DFT results

Within r2SCAN+U, tetragonal Cl2Fe2O4Sr3 (I4/mmm) (T = 600 K) is found to have a median speed of the phonons responsible for heat conduction along the easiest heat-flow direction of 2.4 km/s and a median lifetime of the phonons responsible for heat conduction along the easiest heat-flow direction of 1.2 ps.
Within r²SCAN, SrB2S4 (P21/c) (at 600 K) is found to have a median vg (heat carriers, lowest-κ direction) of 1.9 km/s and a median lifetime of phonons carrying heat along the worst-conducting direction of 7.1 ps.
Within r2SCAN+rVV10, CsTmSiS4 (P212121) (at 600 K) is found to have a median vg (heat carriers, lowest-κ direction) of 1.3 km/s and a median lifetime of phonons carrying heat along the worst-conducting direction of 6.6 ps.
Ca2Pt3O8 (R-3m) (at 300 K) was studied in r²SCAN, where its median vg (heat carriers, lowest-κ direction) equals 2.0 km/s and its median lifetime of phonons carrying heat along the worst-conducting direction equals 69 ps.
orthorhombic Ba2I2O (Ibam) (T = 300 K) was studied in r2SCAN+rVV10, where its median vg (heat carriers, lowest-κ direction) equals 1.0 km/s and its median lifetime of phonons carrying heat along the worst-conducting direction equals 5.5 ps.
trigonal INaNiO6 (P312) (T = 300 K) was studied in r²SCAN, where its median speed of the phonons responsible for heat conduction along the easiest heat-flow direction equals 3.1 km/s and its median lifetime of the phonons responsible for heat conduction along the easiest heat-flow direction equals 12 ps.
In2Ga3P3S3 (Pmm2) (at 600 K) was studied in r²SCAN, where its median vg (heat carriers, lowest-κ direction) equals 1.3 km/s and its median lifetime of phonons carrying heat along the worst-conducting direction equals 13 ps.
hexagonal MoS4Se4W3 (P-6m2) (T = 600 K) was studied in r2SCAN+rVV10, where its median speed of the phonons responsible for heat conduction along the easiest heat-flow direction equals 2.4 km/s and its median lifetime of the phonons responsible for heat conduction along the easiest heat-flow direction equals 27 ps.
Nb2Pd3Se8 (Pbam) (at 600 K) was studied in r²SCAN, where its median speed of the phonons responsible for heat conduction along the easiest heat-flow direction equals 2.0 km/s and its median lifetime of the phonons responsible for heat conduction along the easiest heat-flow direction equals 14 ps.
tetragonal B2C2Ca (I4/mcm) (T = 300 K) was studied in r²SCAN, where its median speed of the phonons responsible for heat conduction along the easiest heat-flow direction equals 6.5 km/s and its median lifetime of the phonons responsible for heat conduction along the easiest heat-flow direction equals 5.3 ps.
orthorhombic lithium dihydrogen phosphite (Pna21) (T = 300 K) was studied in r²SCAN, where its κ-weighted median phonon speed equals 2.5 km/s.
Within r2SCAN+U, CoMn4O8 (C2/m) (at 600 K) is found to have a median vg (heat carriers, lowest-κ direction) of 2.0 km/s and a median lifetime of phonons carrying heat along the worst-conducting direction of 5.1 ps.